First-principles data

LaY7O12 (C2/c), Y vacancy, site 4e at 0 0.72 0.25, in the growth that favours it most by r²SCAN with HSE06 band edges (remark: further charges may be stable) → defect formation energy at the valence band maximum (q = +3) 3.29 eV, defect formation energy at the valence band maximum (q = +2) 3.84 eV, defect formation energy at the valence band maximum (q = +1) 4.62 eV, defect formation energy at the valence band maximum (q = 0) 5.78 eV, defect formation energy at the valence band maximum (q = -1) 7.31 eV, defect formation energy at the valence band maximum (q = -2) 8.79 eV
Pb2Ti3O8 (C2/m), F on O's site, site 8j at 0.09 0.23 0.89, in the growth that favours it most by r²SCAN+rVV10 with HSE06 band edges (remark: further charges may be stable) → defect formation energy at the valence band maximum (q = +1) -1.63 eV
chalcopyrite CdGeP2 (I-42d), Er on Cd's site, in the growth that favours it most by r²SCAN with HSE06 band edges → defect formation energy at the valence band maximum (q = +1) 0.86 eV, defect formation energy at the valence band maximum (q = 0) 2.48 eV, defect formation energy at the valence band maximum (q = -1) 4.19 eV, defect formation energy at the valence band maximum (q = -2) 6.39 eV, defect formation energy at the valence band maximum (q = -3) 8.35 eV
Sb2Se3 (C2/m, #12), Br replacing Se (Br_Se), site 4i at 0.47 0 0.71, in the growth that favours it most by r²SCAN+rVV10 with HSE06 band edges → defect formation energy at the valence band maximum (q = +1) -0.13 eV, defect formation energy at the valence band maximum (q = 0) 0.70 eV, defect formation energy at the valence band maximum (q = -1) 1.91 eV